Task: estimate the r2SCAN+rVV10 result for Mn<sub>2</sub>GeBr<sub>6</sub> in No. 12 (remark: another spin order may be lower).
Answer: net moment per formula unit 10.00 μB

Q: What does GGA-PBEsol give for Ti<sub>3</sub>MnFe<sub>2</sub>N in No. 227?
A: The net moment per formula unit is 1.74 μB.

Q: What does optB88-vdW give for SnReSe4 in P2/m (remark: another spin order may be lower)?
A: The net moment per formula unit is 0.96 μB.

Q: What does r2SCANh give for AgMg2GaS4 in I-42m?
A: The net moment per formula unit is 0.00 μB.